With r2SCAN+rVV10, we obtain for P42/mnm IrO2(110) on Pmmn CuTe(001) an ideal work of separation of 0.593 J/m2, a shortest nearest-neighbor distance across the interface of 2.22 Å and a contact potential difference of 1.35 eV.